Simulation summary

Formula & Space group & Functional & Remark & Result \\
\hline
HfTiV2O8 & C222 & r²SCAN & another spin order may be lower & magnetic moment 2.00 μB per formula unit \\
monoclinic Li$_{4}$CaSn$_{2}$Ge$_{2}$Te$_{7}$ & C2/m & r2SCANh & - & total magnetic moment 0.00 μB/formula unit \\
orthorhombic Mn$_{3}$O$_{4}$ & Cmcm & r²SCAN & - & magnetic moment per formula unit 0.00 μB \\
hexagonal Co$_{3}$In$_{2}$Sn & P6/mmm & r²SCAN & - & total spin moment per formula unit 0.00 μB \\